Crystal, Symmetry, Theory, Remark, "Light transmittance τv (metal film, thickness 10 nm, DMFT) [%]", Theoretical paramagnetic-state gap in the dynamical mean-field theory calculation of optical properties [eV], DMFT optical spectral weight below 0.5 eV relative to band theory [%], DMFT absorption coefficient at 5000 nm [per μm], Reflectivity at 5000 nm (DMFT) [%], Solar absorptance αs of a planar surface (DMFT) [%]
Dy2Cr2Fe12Al3, R-3m, r2SCAN+DMFT at 600 K with a fixed double counting, 4f levels left out, 21, 0.0, 99, 23.2, 81, 35.7